Computed values

compound	symmetry	functional	remark	result
AsFI2	Cm	LDA	doubtful	volume of the conventional unit cell (8 atoms) 227.9 Å³
TlCdSbCl6	P312	LDA	-	unit cell volume (9 atoms) 256.6 Å³
CRu₄Si₃	R3, rhombohedral	PET-OMAD-S (machine-learned potential)	-	conventional cell volume (hexagonal axes) 296.0 Å³; number of formula units Z 3; volume per atom 12.33 Å³
Mg₂O₃Zn	P-3m1, trigonal	PBE+D3(BJ)	-	unit cell volume (6 atoms) 57.41 Å³